Computed values

We ran r²SCAN+rVV10 on Ti3B3N (space group Cmcm) and found that its volume of the unit cell is 262.4 Å³ and its number of formula units Z is 4.